DFT results

AgIn₂AsTe₂ (#119) was studied in r2SCAN+rVV10, where its energy of formation equals -0.33 eV/atom.
Within DFT (r2SCAN), SrRh₅P₂ (#71) (remark: metallic, and in good metals electrons carry most of the heat) is found to have a bulk over shear modulus of 2.61, a longitudinal sound speed of 5.36 km/s, a transverse sound speed of 2.70 km/s, a mean sound speed of 3.03 km/s, a Debye temperature of 360 K and a minimum lattice thermal conductivity of 0.95 W/(m K).
Within r2SCAN+rVV10, Ba2Rh3AgBi4 (P-4m2) is found to have a states at the Fermi level per eV per atom of its element (Ba 5d) of 0.47, a states at the Fermi level per eV per atom of its element (Rh 4d) of 0.86, a states at the Fermi level per eV per atom of its element (Ag 4d) of 0.089, a states at the Fermi level per eV per atom of its element (Bi 6s) of 0.056 and a states at the Fermi level per eV per atom of its element (Bi 6p) of 0.52.
Within DFT (r2SCAN), Au-197 Mossbauer data on Pt₄AuSe₈ (#216) is found to have a quadrupole splitting (Au) of 0.00 mm/s.
Within RPA+ on HSE06's orbitals, H migration by the interstitial mechanism in Sc2O3 (bixbyite, charge -1) (remark: this method missed its lab check) is found to have a migration barrier (in all three dimensions) of 1.61 eV.
monoclinic Ni₃Sn₄(001) grown on cubic Mg₃NF₃(100) was studied in r2SCAN+rVV10 (remark: this method failed a lab check: work of separation), where its work of separation equals 0.678 J/m².
Rb3DyY2Se6 (C2/m) was studied in r2SCAN+rVV10, where its energy of formation equals -2.04 eV/atom.
La_Ba in Ba₃In₂O₆ (#139) (site 2a at 0 0 0) was studied in hybrid DFT (HSE06), where its transition level above valence band (+1/0) equals 2.09 eV and its transition level below conduction band (+1/0) equals 0.01 eV.